DFT-r2SCAN run on Al4ZnHf (Cmmm, No. 65) finished: elastic stiffness constant C44 = 56.1 GPa, elastic stiffness constant C55 = 91.2 GPa, elastic stiffness constant C66 = 49.2 GPa